Simulation summary

* CsCl-type RbI [Pm-3m]: r2SCAN meta-GGA unit-cell volume (Z = 1) 87.10 Å³
* Sb3GaSe3STe2 [Cm]: PET-OMAD-S+D3(BJ) (machine-learned potential) unit cell volume 504.3 Å³, number of formula units Z 2, volume per atom 25.21 Å³
* SnSi2Ge3 [Imm2, No. 44]: PET-OMAD-S (machine-learned potential) unit cell volume 280.3 Å³, number of formula units Z 2, volume per atom 23.36 Å³
* Ni [Fm-3m]: DFT (PBE) cell volume (4 atoms) 43.56 Å³
* Tl4BiSb3 [I4/mmm]: HSE06+D3(BJ) cell volume (16 atoms) 442.3 Å³
* SnSi2GeO8 [P-1]: r2SCAN meta-GGA conventional cell volume 110.0 Å³, number of atoms in the cell 12
* Ag8BiGa7O16 [C2/m, No. 12]: r²SCANh unit cell volume (Z = 2) 802.6 Å³, volume per atom 12.54 Å³
* RbAlHf2S4O2 [Cmmm, No. 65]: DFT-LDA unit cell volume (Z = 2) 393.8 Å³, volume per atom 19.69 Å³
* ordered PbS0.25Se0.75 [P-6m2, No. 187]: r2SCAN meta-GGA volume of the unit cell 281.1 Å³, number of atoms in the cell 8, volume per atom 35.14 Å³
* Ca3GaO [Pm-3m, No. 221]: TPSS unit cell volume (Z = 1) 110.5 Å³
* Ca3Co2Ga9 [Immm, No. 71]: r2SCAN meta-GGA unit cell volume (28 atoms) 497.3 Å³, volume per atom 17.76 Å³
* PbSn2Zn2Te5 [I4mm, No. 107]: DFT (PBEsol) cell volume V (20 atoms) 569.2 Å³, volume per atom 28.46 Å³
* Zr2W2N3 [C2/m]: DFT (PBEsol) volume of the conventional unit cell 170.0 Å³, number of atoms in the cell 14
* LiBi(CO3)2 [R-3]: r2SCAN meta-GGA unit cell volume (hexagonal axes) 329.1 Å³, number of formula units Z 3
* Ag4Mg8Ga3SbSe16 [P-4m2, No. 115]: HSEsol cell volume (Z = 1) 823.4 Å³
* 4H-PbI2 [P63mc]: r²SCAN+rVV10 conventional cell volume (Z = 2) 254.5 Å³